Simulation summary

compound, symmetry, method, result
ZnBe2S3, Cc, optB86b-vdW, cell volume (Z = 4) 384.4 Å³
orthorhombic HfZrTi2O8, Cmm2, PET-MAD-S 1.6 (machine-learned potential), cell volume 276.8 Å³; number of formula units Z 2
zincochromite (zinc chromite), -, DFT (PBE), cell volume (Z = 8) 588.6 Å³
SiP, C2/m, r2SCAN+rVV10, cell volume (24 atoms) 497.3 Å³; volume per atom 20.72 Å³